{"compound": "tetragonal tungsten bronze Ba3Nb5O15", "system": "neutral vacancy on the Ba sublattice (V_Ba), Wyckoff position 2a at (0, 0, 0), Ba-rich limit", "method": "DFT (r2SCAN)", "unrelaxed E_form [eV]": 5.41, "ΔM_tot [μB]": 0.0}
{"compound": "intermetallic LaRh3", "space_group": "R-3m, No. 166", "system": "neutral vacancy on the Rh sublattice (V_Rh), 6c site (0, 0, 0.33), under Rh-rich conditions", "method": "DFT (r2SCAN)", "unrelaxed E_form [eV]": 1.13, "ΔM_tot [μB]": 0.0}
{"compound": "AuPS4", "space_group": "P-1, No. 2", "system": "neutral vacancy on the P sublattice (V_P), P-rich regime", "method": "r2SCAN+rVV10", "remark": "ends as S on P's site beside a vacancy of S", "unrelaxed E_form [eV]": 6.66, "ΔM_tot [μB]": 1}
{"compound": "perovskite Sc3AlN", "system": "neutral vacancy on the Al sublattice (V_Al), Al-rich regime", "method": "DFT (r2SCAN)", "unrelaxed E_form [eV]": 4.13}
{"compound": "tetragonal zircon BiVO4", "space_group": "I41/amd", "system": "neutral O vacancy, O-rich", "method": "DFT (r2SCAN)", "unrelaxed E_form [eV]": 5.07, "ΔM_tot [μB]": 0.0}
{"compound": "barium platinum oxide (Ba5Pt2O9)", "space_group": "P321, No. 150", "system": "neutral vacancy on the Ba sublattice (V_Ba), 2d (1/3, 2/3, z) with z = 0.25, Ba-rich chemical potentials", "method": "DFT (r2SCAN)", "unrelaxed E_form [eV]": 6.76, "ΔM_tot [μB]": 2}
{"compound": "rubidium silver tantalum sulfide (Rb2AgTaS4)", "space_group": "Fddd, No. 70", "system": "neutral vacancy on the Ag sublattice (V_Ag), Ag-rich regime", "method": "r2SCAN+rVV10", "unrelaxed E_form [eV]": 1.73}
{"compound": "MgPt5P", "space_group": "P4/mmm", "system": "neutral Pt vacancy, site 4i at 0 0.5 0.29, Pt-rich", "method": "DFT (r2SCAN)", "unrelaxed E_form [eV]": 1.56, "ΔM_tot [μB]": 0.0}